Simulation summary

Compound & Space group & Method & Result \\
\hline
Ag2AuBi & Cmcm & r2SCAN meta-GGA & unscreened Drude plasma frequency ħω_p 5.51 eV; lowest plasmon frequency 9.33 eV; Q_LSP (−ε′/ε″) at 633 nm 0.45; solar energy absorption of an opaque layer 31 %; daylight transmittance of a 10 nm film 19 %; spectral extent of optical hyperbolicity 0.00 eV \\
Cu₅Ga₂Al & I4/mmm & r2SCAN meta-GGA & unscreened Drude plasma frequency ħω_p 8.24 eV; lowest unscreened intraband plasma energy over electric-field directions 8.02 eV; lowest plasmon frequency 16.23 eV; Q_LSP (−ε′/ε″) at 633 nm 0.61; solar energy absorption of an opaque layer 26 %; daylight transmittance of a 10 nm film 22 % \\
Ca₅(PO₄)₃ & P6₃/m & r2SCAN meta-GGA & unscreened Drude plasma frequency ħω_p 1.13 eV; lowest unscreened intraband plasma energy over electric-field directions 0.14 eV; lowest plasmon frequency 1.15 eV; onset of interband transitions 7.70 eV; extent of the optically clear region above the plasmon energy 6.55 eV; solar energy absorption of an opaque layer 87 % \\
NbFeSn & F-43m & r2SCAN meta-GGA & unscreened Drude plasma frequency ħω_p 3.38 eV; lowest plasmon frequency 15.98 eV; solar energy absorption of an opaque layer 53 %; daylight transmittance of a 10 nm film 22 %; average interband dielectric loss factor ε″ over the 800–2500 nm band 9.4 \\
Sc₂ZrN₂ & Immm & r2SCAN meta-GGA & unscreened Drude plasma frequency ħω_p 4.09 eV; lowest unscreened intraband plasma energy over electric-field directions 2.33 eV; lowest plasmon frequency 13.82 eV; Q_LSP (−ε′/ε″) at 633 nm 0.16; solar energy absorption of an opaque layer 49 %; daylight transmittance of a 10 nm film 41 % \\
Ba₃Ga₂Sn₇ & P2/m & r2SCAN meta-GGA & unscreened Drude plasma frequency ħω_p 3.98 eV; lowest unscreened intraband plasma energy over electric-field directions 1.88 eV; lowest plasmon frequency 11.28 eV; Q_LSP (−ε′/ε″) at 633 nm 0.24; solar energy absorption of an opaque layer 36 %; daylight transmittance of a 10 nm film 22 % \\
Zr₃NiPt₂ZnAl₂ & Amm2 & r2SCAN meta-GGA & unscreened Drude plasma frequency ħω_p 3.38 eV; lowest unscreened intraband plasma energy over electric-field directions 1.32 eV; lowest plasmon frequency 15.61 eV; solar energy absorption of an opaque layer 43 %; daylight transmittance of a 10 nm film 19 %; spectral extent of optical hyperbolicity 0.39 eV \\
Ca2AgSi & P21/m & r2SCAN meta-GGA & unscreened Drude plasma frequency ħω_p 2.45 eV; lowest unscreened intraband plasma energy over electric-field directions 1.71 eV; lowest plasmon frequency 11.64 eV; Q_LSP (−ε′/ε″) at 633 nm 0.27; solar energy absorption of an opaque layer 49 %; daylight transmittance of a 10 nm film 34 % \\
MgIrIn4 & I4/mcm & r2SCAN meta-GGA & unscreened Drude plasma frequency ħω_p 3.99 eV; lowest unscreened intraband plasma energy over electric-field directions 3.73 eV; lowest plasmon frequency 12.42 eV; solar energy absorption of an opaque layer 42 %; daylight transmittance of a 10 nm film 23 %; spectral extent of optical hyperbolicity 0.00 eV \\
La8Co2Ru & C2/m & r2SCAN meta-GGA & unscreened Drude plasma frequency ħω_p 2.05 eV; lowest unscreened intraband plasma energy over electric-field directions 1.75 eV; lowest plasmon frequency 10.38 eV; Q_LSP (−ε′/ε″) at 633 nm 0.29; solar energy absorption of an opaque layer 38 %; daylight transmittance of a 10 nm film 23 % \\
YRh₃SiB & P6̄m2 & r2SCAN meta-GGA & unscreened Drude plasma frequency ħω_p 4.89 eV; lowest unscreened intraband plasma energy over electric-field directions 2.84 eV; lowest plasmon frequency 18.61 eV; Q_LSP (−ε′/ε″) at 633 nm 0.05; solar energy absorption of an opaque layer 38 %; daylight transmittance of a 10 nm film 27 % \\
La₂CuIn₈ & P4/mmm & r2SCAN meta-GGA & unscreened Drude plasma frequency ħω_p 4.72 eV; lowest unscreened intraband plasma energy over electric-field directions 3.84 eV; lowest plasmon frequency 11.92 eV; Q_LSP (−ε′/ε″) at 633 nm 0.74; solar energy absorption of an opaque layer 28 %; daylight transmittance of a 10 nm film 20 % \\
Ta₄W₅Mo₄ & C2/m & r2SCAN meta-GGA & unscreened Drude plasma frequency ħω_p 6.21 eV; lowest unscreened intraband plasma energy over electric-field directions 5.90 eV; lowest plasmon frequency 15.38 eV; Q_LSP (−ε′/ε″) at 633 nm 0.09; solar energy absorption of an opaque layer 35 %; daylight transmittance of a 10 nm film 18 % \\
Zr2Ni3Si4 & Cmce & r2SCAN meta-GGA & unscreened Drude plasma frequency ħω_p 3.08 eV; lowest unscreened intraband plasma energy over electric-field directions 2.39 eV; lowest plasmon frequency 19.37 eV; solar energy absorption of an opaque layer 47 %; daylight transmittance of a 10 nm film 26 %; spectral extent of optical hyperbolicity 0.00 eV \\
TiNi₁₂Sn₃ & P4/mmm & r2SCAN meta-GGA & unscreened Drude plasma frequency ħω_p 2.04 eV; lowest unscreened intraband plasma energy over electric-field directions 1.79 eV; lowest plasmon frequency 16.12 eV; Q_LSP (−ε′/ε″) at 633 nm 0.50; solar energy absorption of an opaque layer 35 %; daylight transmittance of a 10 nm film 23 % \\
V₂Ni₉Cu & P4/mmm & r2SCAN meta-GGA & unscreened Drude plasma frequency ħω_p 2.42 eV; lowest unscreened intraband plasma energy over electric-field directions 1.94 eV; lowest plasmon frequency 10.93 eV; Q_LSP (−ε′/ε″) at 633 nm 0.25; solar energy absorption of an opaque layer 30 %; daylight transmittance of a 10 nm film 10 % \\